DFT results

orthorhombic KAgPuSe3 in Cmcm was studied in r²SCAN+rVV10, where its total magnetic moment per formula unit equals 0.00 μB. PdAu2Hg in P4/mmm was studied in r2SCAN meta-GGA, where its total magnetic moment per formula unit equals 0.00 μB. hexagonal ErMgTl in P-62m was studied in r2SCAN meta-GGA (remark: 4f moments left out), where its total magnetic moment per formula unit equals 0.00 μB. cubic Ba2LaFeO6 in Fm-3m was studied in PBEsol+U (remark: other calculations of this phase find no net moment), where its total magnetic moment per formula unit equals 3.0 μB. monoclinic MgAl2Zr7N11 in Cm was studied in DFT (PBEsol), where its total magnetic moment per formula unit equals 0.00 μB. rhombohedral Sb2S3 in R-3m was studied in r2SCAN meta-GGA, where its total magnetic moment per formula unit equals 0.00 μB. Within r²SCAN+rVV10, ArAs2 in P-3m1 is found to have a total magnetic moment per formula unit of 0.00 μB. orthorhombic Cd3Se2S in Immm was studied in r²SCAN+rVV10, where its total magnetic moment per formula unit equals 0.00 μB. hexagonal MoMnCo6 in P-6m2 was studied in r²SCAN+rVV10 (remark: doubtful; another spin order may be lower), where its total magnetic moment per formula unit equals 9.99 μB. Within r²SCAN+U+rVV10, monoclinic AuCr2SbO4 in P21/c is found to have a total magnetic moment per formula unit of 0.00 μB. Within r2SCAN meta-GGA, hexagonal CePdTl in P-62m is found to have a total magnetic moment per formula unit of 0.00 μB. orthorhombic PrCo2Ga5 in Immm was studied in r2SCAN meta-GGA (remark: 4f moments left out), where its total magnetic moment per formula unit equals 0.00 μB. Within r2SCAN meta-GGA, trigonal Ti3CuC2 in P-3m1 is found to have a total magnetic moment per formula unit of 0.00 μB. Within r2SCAN meta-GGA, monoclinic Sr2MgRuO6 in C2/m is found to have a total magnetic moment per formula unit of 2.0 μB. rhombohedral In2SeS2 in R-3m was studied in r²SCAN+rVV10, where its total magnetic moment per formula unit equals 0.00 μB. Within DFT-LDA, cubic VMnFeAl in F-43m is found to have a total magnetic moment per formula unit of 0.62 μB.